When conduction electrons in rhombohedral Cs2KAl3F12 (R-3m, No. 166) is calculated with r²SCAN + spin-orbit coupling, the absolute Seebeck coefficient S(T = 900 K) at doping level N = 1e+18 cm⁻³ is -546 uV/K, the absolute Seebeck coefficient S(T = 900 K) at doping level N = 1e+19 cm⁻³ is -350 uV/K and the absolute Seebeck coefficient S(T = 900 K) at doping level N = 1e+20 cm⁻³ is -165 uV/K.

We ran HSE06 + spin-orbit coupling on electrons in Rb3SiF7 (P4/mbm) and found that its absolute Seebeck coefficient S(T = 900 K) at doping level N = 1e+18 cm⁻³ is -547 uV/K, its absolute Seebeck coefficient S(T = 900 K) at doping level N = 1e+19 cm⁻³ is -350 uV/K and its absolute Seebeck coefficient S(T = 900 K) at doping level N = 1e+20 cm⁻³ is -164 uV/K.

When conduction electrons in arsenopyrite-type RuSbTe (P21/c, No. 14) is calculated with HSE06 + spin-orbit coupling, the absolute Seebeck coefficient S(T = 900 K) at doping level N = 1e+18 cm⁻³ is -356 uV/K, the absolute Seebeck coefficient S(T = 900 K) at doping level N = 1e+19 cm⁻³ is -594 uV/K, the absolute Seebeck coefficient S(T = 900 K) at doping level N = 1e+20 cm⁻³ is -404 uV/K and the absolute Seebeck coefficient S(T = 900 K) at doping level N = 1e+21 cm⁻³ is -207 uV/K.

We ran r²SCAN + spin-orbit coupling on electrons in Cu2HgSiSe2S2 (C2) (remark: The undoped crystal's own electrons and holes change the coefficient by 10 μV/K or more up to 10¹⁸ per cm³ at 600 K and up to 10¹⁹ at 900 K, and the second set's often at heavier doping and lower temperature too. Those values hang on the gap, and on giving electrons and holes the same relaxation time. r2SCAN usually makes a gap too narrow. HSE06 gives these bands a gap of 1.19 eV) and found that its absolute Seebeck coefficient S(T = 900 K) at doping level N = 1e+18 cm⁻³ is -196 uV/K, its absolute Seebeck coefficient S(T = 900 K) at doping level N = 1e+19 cm⁻³ is -220 uV/K and its absolute Seebeck coefficient S(T = 900 K) at doping level N = 1e+20 cm⁻³ is -143 uV/K.

When electrons in RbCuPdSe5 (P21/m) is calculated with HSE06 + spin-orbit coupling, the absolute Seebeck coefficient S(T = 900 K) at doping level N = 1e+18 cm⁻³ is -698 uV/K, the absolute Seebeck coefficient S(T = 900 K) at doping level N = 1e+19 cm⁻³ is -500 uV/K, the absolute Seebeck coefficient S(T = 900 K) at doping level N = 1e+20 cm⁻³ is -306 uV/K and the absolute Seebeck coefficient S(T = 900 K) at doping level N = 1e+21 cm⁻³ is -137 uV/K.

When conduction electrons in monoclinic La2ZnO4 (C2/m, No. 12) is calculated with HSE06 + spin-orbit coupling, the absolute Seebeck coefficient S(T = 900 K) at doping level N = 1e+18 cm⁻³ is -557 uV/K, the absolute Seebeck coefficient S(T = 900 K) at doping level N = 1e+19 cm⁻³ is -360 uV/K and the absolute Seebeck coefficient S(T = 900 K) at doping level N = 1e+20 cm⁻³ is -174 uV/K.

We ran HSE06 + spin-orbit coupling on holes in monoclinic SrSnS2 (Cm, No. 8) and found that its absolute Seebeck coefficient S(T = 900 K) at doping level N = 1e+18 cm⁻³ is 465 uV/K, its absolute Seebeck coefficient S(T = 900 K) at doping level N = 1e+19 cm⁻³ is 314 uV/K and its absolute Seebeck coefficient S(T = 900 K) at doping level N = 1e+20 cm⁻³ is 155 uV/K.

We ran HSE06 + spin-orbit coupling on holes in tetragonal BaSrTiO4 (I4mm, No. 107) and found that its absolute Seebeck coefficient S(T = 900 K) at doping level N = 1e+18 cm⁻³ is 848 uV/K, its absolute Seebeck coefficient S(T = 900 K) at doping level N = 1e+19 cm⁻³ is 649 uV/K, its absolute Seebeck coefficient S(T = 900 K) at doping level N = 1e+20 cm⁻³ is 451 uV/K and its absolute Seebeck coefficient S(T = 900 K) at doping level N = 1e+21 cm⁻³ is 256 uV/K.